crystal	symmetry	method	result
KMg4AsP2	P4/mmm, no. 123	r2SCAN meta-GGA	energy above hull 59 meV/atom; cohesive energy 2.94 eV/atom; density 2.32 g/cm³
MgPt9Al2	P4/mmm	r2SCAN meta-GGA	reflectance (450 nm) 66 %; reflectance (550 nm) 62 %; reflectance (633 nm) 57 %; reflectance (650 nm) 56 %